Computed values

HgGe$_2$Br$_4$ in No. 8
functional: r2SCAN+rVV10 shifted to the HSE06 gap
refractive index n (λ → ∞): 2.47
electronic part of the relative permittivity (ε$_{el}$): 6.09
real part of the complex refractive index at 589 nm: 2.83
zero-frequency electronic birefringence Δn(0): 0.425
birefringence at 589 nm: 0.882
photon energy hν at the 1 per micron onset of direct absorption: 2.40 eV